Computed values

When scandium (Sc) in Im-3m, #229 is calculated with DFT (PBEsol), the unit-cell volume is 47.73 Å³ and the number of atoms in the cell is 2.

When sodium chromium fluoride (NaCrF<sub>3</sub>) in P-1, #2 is calculated with DFT (PBE), the unit-cell volume is 272.8 Å³, the number of formula units Z is 4 and the volume per atom is 13.64 Å³.

When ZrNb<sub>3</sub>V<sub>7</sub>Mo intermetallic in R3m, #160 is calculated with r2SCAN meta-GGA, the unit-cell volume (hexagonal axes, 36 atoms) is 563.0 Å³.

When 2H-CuAlO2 in P63/mmc is calculated with SevenNet-l3i5+D3(BJ) (machine-learned potential), the unit-cell volume (Z = 2) is 79.71 Å³.

When Ca<sub>2</sub>CdMg<sub>3</sub>NiS<sub>7</sub> in R3m, #160 is calculated with r2SCAN meta-GGA, the unit-cell volume (hexagonal axes, 42 atoms) is 795.9 Å³.

We ran revPBE on GeInScSe4 in I-4m2 and found that its unit-cell volume (14 atoms) is 366.3 Å³ and its volume per atom is 26.16 Å³.

We ran r2SCAN meta-GGA on AsFSr<sub>2</sub> in Pnma, #62 and found that its unit-cell volume is 417.0 Å³, its number of formula units Z is 4 and its volume per atom is 26.06 Å³.

We ran r2SCAN+rVV10 on Cd2Zn2Te3Se in C2 and found that its unit-cell volume (16 atoms) is 473.3 Å³ and its volume per atom is 29.58 Å³.

We ran DFT (PBE) on MoO<sub>12</sub>Te<sub>3</sub> in P4/mmm, #123 and found that its unit-cell volume is 244.3 Å³ and its number of atoms in the cell is 16.

When lead niobium oxide (PbNbO<sub>3</sub>) in Pm-3m, #221 is calculated with DFT (PBE), the unit-cell volume is 68.14 Å³ and the number of atoms in the cell is 5.

When MgTiCrO5 in P-1 is calculated with PBE+U, the unit-cell volume (Z = 2) is 205.1 Å³.

We ran vdW-DF-cx on 3R-silver indium oxide and found that its unit-cell volume (hexagonal axes, 12 atoms) is 176.6 Å³.

When gallium aluminum antimonide (Ga<sub>4</sub>AlSb<sub>5</sub>) in I-4m2, #119 is calculated with DFT (PBEsol), the unit-cell volume (20 atoms) is 573.3 Å³ and the volume per atom is 28.66 Å³.

When O<sub>3</sub>S<sub>2</sub>Sc<sub>4</sub>Se in C2, #5 is calculated with r2SCAN meta-GGA, the unit-cell volume (Z = 2) is 326.5 Å³.

When GeMoSi in I4mm, #107 is calculated with PET-MAD-S 1.6 (machine-learned potential), the unit-cell volume (6 atoms) is 84.70 Å³.

We ran DFT (PBEsol) on VPtGa<sub>2</sub> intermetallic in P4/mmm, #123 and found that its unit-cell volume (Z = 1) is 56.59 Å³.